r2SCAN+U gives tetragonal chromium(II) oxide (CrO) [P4_2/mmc] a unit cell volume (Z = 2) of 47.04 Å³.

r2SCAN+rVV10 gives NiAs-type chromium monotelluride [P6_3/mmc] a cell volume V (4 atoms) of 93.52 Å³ and a volume per atom of 23.38 Å³.

r2SCAN+rVV10+SOC gives Ti2S2SeTe [P3m1] a unit cell volume (6 atoms) of 130.9 Å³ and a volume per atom of 21.82 Å³.

hybrid DFT (HSE06) predicts that antiperovskite Sr3SnO has a unit cell volume (5 atoms) of 137.2 Å³ and a volume per atom of 27.43 Å³.

DFT-PBEsol gives Mn2B [Fddd] a unit cell volume (Z = 16) of 408.3 Å³.

PET-OMAD-S (machine-learned potential) gives cubic ordered InSb0.75As0.25 [P-43m] a volume of the conventional unit cell of 263.3 Å³ and a number of atoms in the cell of 8.

PET-MAD-S 1.6+D3(BJ) (machine-learned potential) gives monoclinic antimony pentachloride (SbCl5) [P2_1/c] a volume of the unit cell (Z = 8) of 1305 Å³.

DFT (r2SCAN) gives MnP-type platinum monogermanide a cell volume (Z = 4) of 131.4 Å³ and a volume per atom of 16.43 Å³.

LAK predicts that B19 MoRh has a unit cell volume (4 atoms) of 60.52 Å³ and a volume per atom of 15.13 Å³.

PET-OMat-S (machine-learned potential) gives BaTiIrIn [F-43m] a unit-cell volume (Z = 4) of 351.9 Å³.

hybrid DFT (HSE06) gives orthorhombic Ba2Pd3As3 [Immm] a cell volume V (32 atoms) of 723.7 Å³ and a volume per atom of 22.62 Å³.

DFT-PBEsol predicts that tetragonal Sn2Si3Ge5 [I-4m2] has a unit cell volume of 478.6 Å³ and a number of formula units Z of 2.

DFT (r2SCAN) predicts that DyCoSn2 [P-1] has a volume of the conventional unit cell of 175.3 Å³, a number of atoms in the cell of 8 and a volume per atom of 21.91 Å³.

PBE+D2 predicts that InOBr [Pmmn] has a cell volume V (Z = 2) of 127.5 Å³.

DFT (r2SCAN) predicts that monoclinic yttrium molybdate (Y2Mo3O12) [C2/c] has a unit cell volume of 909.2 Å³, a number of atoms in the cell of 68 and a volume per atom of 13.37 Å³.

r2SCAN+rVV10 predicts that Cu2PtCl6 [P21/c] has a unit cell volume (18 atoms) of 403.9 Å³.

DFT (r2SCAN) predicts that monoclinic In2Nb3F9 [C2/m] has a cell volume V of 983.9 Å³ and a number of formula units Z of 4.

r2SCAN+rVV10 gives orthorhombic AgInTeSe [Pna2_1] a cell volume (Z = 4) of 486.2 Å³.

DFT-PBE predicts that MnFeCoPd [Amm2] has a unit cell volume of 213.0 Å³ and a number of atoms in the cell of 16.

PET-MAD-S 1.6 (machine-learned potential) gives hexagonal Hf6AlSiC4 [P-6m2] a volume of the unit cell (Z = 1) of 177.7 Å³.

hybrid DFT (HSE06) gives rhombohedral ZnSnCl6 [R-3] a cell volume V (hexagonal axes, Z = 3) of 569.4 Å³.

DFT (r2SCAN) predicts that cubic BaOs4Sb12 [Im-3] has a unit cell volume of 831.3 Å³ and a number of formula units Z of 2.

DFT (r2SCAN) gives SnSiO4 [Cmcm] a unit cell volume of 282.0 Å³, a number of formula units Z of 4 and a volume per atom of 11.75 Å³.

SevenNet-l3i5 (machine-learned potential) gives CaMgRh2O2 [Fmmm] (remark: doubtful: it relaxed to a cell whose proportions differ from the given one's by over 8%) a cell volume V of 729.2 Å³ and a number of atoms in the cell of 48.

DFT (r2SCAN) predicts that antifluorite K2O [Fm-3m] has a cell volume of 257.6 Å³ and a number of formula units Z of 4.

MACE-MPA-0 (machine-learned potential) predicts that trigonal ordered Al1.5In0.5NAs [P3m1] has a cell volume V (8 atoms) of 140.7 Å³.

r2SCAN+SOC predicts that orthorhombic Hf3C [Immm] has a volume of the conventional unit cell (8 atoms) of 145.8 Å³.

SevenNet-0 (machine-learned potential) gives tetragonal Ti2TaVN2 [P4mm] a unit cell volume (Z = 1) of 72.82 Å³.

rVV10 predicts that Al2TeSe [P-6m2] has a volume of the conventional unit cell of 230.2 Å³ and a number of atoms in the cell of 8.

MS2 predicts that orthorhombic ordered Cd0.25Mg0.5Hg0.25S0.75Se0.25 [Amm2] has a cell volume of 397.7 Å³ and a number of atoms in the cell of 16.

r2SCAN+rVV10 predicts that tetragonal Cd2SiS4 [I-42m] has a cell volume (Z = 2) of 338.9 Å³ and a volume per atom of 24.21 Å³.

hybrid DFT (HSE06) gives monoclinic ordered Hg0.4Cd0.6Se0.6Te0.4 [Cm] a volume of the unit cell of 631.5 Å³ and a number of atoms in the cell of 20.